DFT results

| compound | space group | system | functional | result |
|---|---|---|---|---|
| ordered Zr2.5Ti0.5TaN | I4/mmm | - | PBEsol | transverse speed of sound in a polycrystal 3.178 km/s; elastic Debye temperature 409.9 K |
| CaY12Co6 | Im-3 | - | r2SCAN | nearest neighbours (Co–Co) 2.18 Å; nearest neighbours (Y–Co) 2.70 Å; nearest neighbours (Ca–Y) 3.65 Å |
| Sc3OsAl3Si2 | P-62m | - | r2SCAN | calculated band gap 0.00 eV |
| SnVO4 | Cmmm | gap: HSE06, wavelength: 225, period: 100, width: 30, height: 150 | r2SCAN+U with the gap of HSE06, with independent particles | film's refractive index n at 225 nm 2.45; film's extinction coefficient k at 225 nm 1.13 |
| PtPd3Ge2Si2 | Amm2 | - | HISS+SOC | calculated band gap 0.00 eV |
| ordered Sn2HgSe0.5STe1.5 | Pm | - | SCAN+rVV10 | median energy of the optical transitions 2.065 eV |
| ordered LiTa0.125Nb0.875O3 | R3 | - | r2SCAN | thermal pressure at 300 K (a) 4.4 MPa/K; thermal pressure at 300 K (b) 4.4 MPa/K; thermal pressure at 300 K (c) 3.0 MPa/K |
| Sr4NiSb3O12 | Im-3m | - | r2SCAN+U | volume 13.2 Å³/atom |
| ZnHfN2 | I-42d | (001) biaxial strain, ε = +2.4% | r2SCAN+D3(BJ) | lowest optical phonon at the zone centre (negative if imaginary) 143.7 cm⁻¹; mean electronic relative permittivity 6.242; long-wavelength refractive index (mean over directions) 2.498; birefringence (extraordinary less ordinary index) 0.005 |
| Cs2Tl2PdSn2Te9 | P4_2/mcm | - | r2SCAN+rVV10 | volume 35.2 Å³/atom |
| MnCoB | Pnma | - | r2SCAN | magnetisation 1.84 T; spin polarisation at Fermi level -38 % |
| SrCuTeF | P4/nmm | +2.4% strain along the [100] axis, no transverse cell relaxation | PBEsol | lowest optical phonon at the zone centre (negative if imaginary) -27.49 cm⁻¹ |